First-principles data

- cubic IrPSe (space group P2₁3), wavelength: 430, thickness: 400, diameter: 20, bias: 0.8, gap: HSE06, bands: semilocal: HSE06, with r2SCAN's spin-orbit correction theoretical band gap energy Eg of the photodiode material 2.19 eV